Simulation summary

1. Ni₃Sb₂Te₂ (space group C2/m, No. 12): DFT-r2SCAN computed electronic band gap 0.0 eV